crystal & symmetry & measured & method & result \\
\hline
LiLuO2 & I41/amd & - & r2SCAN & ρ 7.45 g/cm^3; energy relative to competing phases 8 meV per atom; cohesive energy (E_coh) 6.03 eV atom⁻¹ \\
CaPt4Si4 & I422, #97 & - & r2SCAN & ρ 9.68 g/cm^3; energy relative to competing phases 18 meV per atom; cohesive energy (E_coh) 5.68 eV atom⁻¹; electronic density of states at the Fermi level N(E_F) 0.16 per eV per atom \\
Li2PtPb & F-43m & - & r2SCAN & ρ 10.27 g/cm^3; energy relative to competing phases -39 meV per atom; cohesive energy (E_coh) 3.43 eV atom⁻¹; electronic density of states at the Fermi level N(E_F) 0.33 per eV per atom \\
MgMo3SeS3 & P1, #1 & - & r2SCAN & ρ 5.46 g/cm^3; energy relative to competing phases 16 meV per atom; cohesive energy (E_coh) 4.69 eV atom⁻¹ \\
LuHfPt2Pb & P42/mnm, #136 & - & r2SCAN & ρ 15.52 g/cm^3; energy relative to competing phases 39 meV per atom; cohesive energy (E_coh) 5.98 eV atom⁻¹; electronic density of states at the Fermi level N(E_F) 0.41 per eV per atom \\
PbFCl-type LaSF & - & density 5.54 g/cm³ (tetragonal PbFCl type, 298 K, directly measured, not X-ray) & r2SCAN+rVV10 & ρ 5.57 g/cm^3; energy relative to competing phases -49 meV per atom; cohesive energy (E_coh) 6.23 eV atom⁻¹ \\
WOs & Cmcm, #63 & - & PBE & ρ 20.09 g/cm^3; energy relative to competing phases 218 meV per atom; cohesive energy (E_coh) 8.22 eV atom⁻¹; electronic density of states at the Fermi level N(E_F) 0.85 per eV per atom \\
Rb7Br9 & P2/m, #10 & - & r2SCAN+rVV10 & ρ 3.38 g/cm^3; energy relative to competing phases 18 meV per atom; cohesive energy (E_coh) 2.93 eV atom⁻¹ \\
BiF5 & P4bm, #100 & BiF5 (I4/m): density 5400 kg/m³, or 5.4 g/cm³ (298 K) & r2SCAN+D4 & ρ 5.46 g/cm^3; energy relative to competing phases 254 meV per atom \\
Hg2ScBr5 & C2/m, #12 & - & r2SCAN+rVV10 & ρ 5.85 g/cm^3; cohesive energy (E_coh) 2.85 eV atom⁻¹ \\
LaNiSn & Pnma, #62 & - & r2SCAN & ρ 7.81 g/cm^3; energy relative to competing phases 3 meV per atom; cohesive energy (E_coh) 4.60 eV atom⁻¹; electronic density of states at the Fermi level N(E_F) 0.69 per eV per atom \\
Ge2As2Te5 & P-3m1, #164 & density 6.3 g/cm³ (trigonal, X-ray density) & r2SCAN+rVV10 & ρ 6.22 g/cm^3; cohesive energy (E_coh) 2.99 eV atom⁻¹; electronic density of states at the Fermi level N(E_F) 0.07 per eV per atom \\
HfTaIr6 & P4/mmm & - & PBE & ρ 20.46 g/cm^3; energy relative to competing phases -14 meV per atom; cohesive energy (E_coh) 8.06 eV atom⁻¹; electronic density of states at the Fermi level N(E_F) 0.54 per eV per atom \\
RbTlBr3 & C2/m & - & r2SCAN+rVV10 & ρ 4.65 g/cm^3; energy relative to competing phases 112 meV per atom; cohesive energy (E_coh) 2.67 eV atom⁻¹ \\
PuNiSi3 & I4mm & - & r2SCAN & ρ 8.20 g/cm^3; energy relative to competing phases 0 meV per atom; cohesive energy (E_coh) 4.99 eV atom⁻¹ \\
Cs6Pd2Pt & P-62m & - & PBE & ρ 5.00 g/cm^3; energy relative to competing phases 48 meV per atom; cohesive energy (E_coh) 1.88 eV atom⁻¹ \\
TaBr2Cl3 & Pmmn, #59 & - & rev-vdW-DF2 & ρ 3.72 g/cm^3; energy relative to competing phases 54 meV per atom \\
NaZn(CO3)(OH) & Pc, #7 & - & r2SCAN+rVV10 & ρ 3.34 g/cm^3; energy relative to competing phases 0 meV per atom; cohesive energy (E_coh) 4.67 eV atom⁻¹ \\
TaO2 & C2221, #20 & TaO2 (tetragonal, P42/mnm): density 10 g/cm³ (298 K) & r2SCAN+rVV10 & ρ 10.04 g/cm^3; cohesive energy (E_coh) 7.52 eV atom⁻¹; electronic density of states at the Fermi level N(E_F) 0.197 per eV per atom \\
NaPdF5 & C2/c, #15 & - & r2SCAN & ρ 3.78 g/cm^3; energy relative to competing phases 41 meV per atom; cohesive energy (E_coh) 3.26 eV atom⁻¹ \\
LiScPtSn & F-43m, #216 & - & r2SCAN+rVV10 & ρ 9.01 g/cm^3; energy relative to competing phases -92 meV per atom; cohesive energy (E_coh) 4.86 eV atom⁻¹ \\
Nb6CoGe & Pm-3, #200 & - & r2SCAN & ρ 8.56 g/cm^3; energy relative to competing phases 68 meV per atom; cohesive energy (E_coh) 6.06 eV atom⁻¹; electronic density of states at the Fermi level N(E_F) 0.96 per eV per atom \\
Rb3SbCl6 & Fm-3m, #225 & - & r2SCAN+rVV10 & ρ 2.72 g/cm^3; cohesive energy (E_coh) 3.08 eV atom⁻¹ \\
Gd2Ni3B3C2 & P4/nmm, #129 & - & r2SCAN & ρ 7.94 g/cm^3; energy relative to competing phases 1 meV per atom; cohesive energy (E_coh) 6.11 eV atom⁻¹; electronic density of states at the Fermi level N(E_F) 0.30 per eV per atom \\